[r2SCAN+U] MnNa2P5O15 in P21/m, No. 11: mean Na Bader volume = 9.1 Å³, mean Mn Bader volume = 7.8 Å³, mean P Bader volume = 2.9 Å³, mean O Bader volume = 16.6 Å³
[r2SCAN] Rh2SnBi in Pmc21: mean Rh Bader volume = 18.9 Å³, mean Sn Bader volume = 18.9 Å³, mean Bi Bader volume = 21.5 Å³
[r2SCAN] Mg4Pt2In3 in C2/m: mean Mg Bader volume = 6.7 Å³, mean Pt Bader volume = 33.9 Å³, mean In Bader volume = 28.6 Å³
[r2SCAN+rVV10] Tc2La2Br in P63/mmc, No. 194: mean La Bader volume = 24.3 Å³, mean Tc Bader volume = 23.6 Å³, mean Br Bader volume = 35.4 Å³
[r2SCAN] Sc4IrPt3 in Pmmm: mean Sc Bader volume = 9.9 Å³, mean Ir Bader volume = 25.1 Å³, mean Pt Bader volume = 24.9 Å³
[r2SCAN+rVV10] WTeSe3I in P-1, No. 2: mean W Bader volume = 13.9 Å³, mean Te Bader volume = 33.1 Å³, mean Se Bader volume = 26.8 Å³, mean I Bader volume = 42.1 Å³
[r2SCAN] Zn2AuCa2As3 in P63/mmc, No. 194: mean Ca Bader volume = 14.0 Å³, mean Au Bader volume = 25.5 Å³, mean Zn Bader volume = 16.0 Å³, mean As Bader volume = 29.4 Å³
[r2SCAN+rVV10] C14H18Fe in P-1, No. 2: mean Fe Bader volume = 10.5 Å³, mean C Bader volume = 9.3 Å³, mean H Bader volume = 6.9 Å³